First-principles data

LiCuS in P42/mmc / r²SCAN+rVV10 / calculated direct gap E<sub>g</sub>^dir 1.46 eV
rock-salt calcium sulphide in Fm-3m, P = 4 GPa / PBEsol / bulk elastic modulus 78 GPa; vs experiment: CaS (Fm-3m) at ambient pressure: bulk modulus 64 GPa
CeSi2 in I41/amd / r2SCAN / charge-current spin polarization P<sub>j</sub> (majority spin positive) -35 %
HfPtSSe<sub>3</sub> in Pm, ultrathin sheet, N = 2 layers / PBE+D3(BJ) / cleaving energy 0.52 J m⁻²
MgZnO<sub>2</sub> in P3m1, +3% biaxial strain parallel to (0001) / rigid-ion Morse (force field) (remark: doubtful: it relaxed to a cell whose proportions differ from the given one's by over 8%) / strain energy E<sub>s</sub> -4.791 meV per atom / half-trace of the in-plane stress tensor (compression negative) -11.06 GPa
Te<sub>2</sub>S<sub>7</sub> in C2 / r2SCAN / electronic contribution to the dielectric constant from r2SCAN 7.91
HfZrV<sub>2</sub>N<sub>4</sub> in Cmmm / PET-OMat-S (machine-learned potential) (remark: not the ground state) / lowest zone-centre optic mode frequency (negative when imaginary) -120.8 1/cm
zinc silicon nitride in P3m1, -1% biaxial strain parallel to (10-10) / PBEsol / volume 10.3 Å3/atom